Calculations on Cr2ZrO4 (I41/a, No. 88) with r²SCAN+U yield a volume of the conventional unit cell (28 atoms) of 299.0 Å³.

Calculations on Au4Si (I-42m) with LDA yield a unit cell volume of 173.4 Å³ and a number of formula units Z of 2.